Simulation summary

At the PET-OMAD-S (machine-learned potential) level, Ba2Ge (space group Fm-3m) shows a unit cell volume (12 atoms) of 496.1 Å³.

According to r2SCAN+D3(BJ), HInSe (space group Pm, monoclinic) has a unit cell volume of 146.9 Å³ and a number of formula units Z of 2.

At the PET-OMAD-S (machine-learned potential) level, defect chalcopyrite cadmium selenogallate (space group I-4, tetragonal) shows a unit cell volume (14 atoms) of 353.8 Å³.

At the r2SCAN+D3(BJ) level, Ca2SCl2 (space group R-3m) shows a volume of the unit cell (hexagonal axes) of 382.9 Å³ and a number of atoms in the cell of 15.

At the DFT (r2SCAN) level, HfN3Y2 (space group Immm, orthorhombic) shows a unit-cell volume of 160.9 Å³, a number of atoms in the cell of 12 and a volume per atom of 13.41 Å³.

According to DFT (r2SCAN), As2NbO8Rb (space group C2/m, monoclinic) has a unit cell volume (24 atoms) of 403.7 Å³ and a volume per atom of 16.82 Å³.

According to DFT (LDA), CdInS2Cl (space group P2/m) has a volume of the conventional unit cell of 112.9 Å³ and a number of formula units Z of 1.

According to DFT (r2SCAN), Ce3O6V (space group R-3, rhombohedral) has a conventional cell volume (hexagonal axes) of 901.2 Å³, a number of formula units Z of 6 and a volume per atom of 15.02 Å³.

According to SevenNet-0 (machine-learned potential), Al2TaTi (space group Pmmm, orthorhombic) has a unit-cell volume of 65.84 Å³, a number of atoms in the cell of 4 and a volume per atom of 16.46 Å³.

At the PET-OMat-S+D3(BJ) (machine-learned potential) level, Hg3Zn2SeTe4 (space group Cm) shows a cell volume V (20 atoms) of 619.5 Å³.

At the DFT (r2SCAN) level, Fe9ScY2 (space group R-3m, rhombohedral) shows a cell volume (hexagonal axes, Z = 3) of 551.5 Å³ and a volume per atom of 15.32 Å³.

According to DFT (r2SCAN), AgSe2Sm (space group R-3m, rhombohedral) has a unit-cell volume (hexagonal axes) of 297.3 Å³ and a number of atoms in the cell of 12.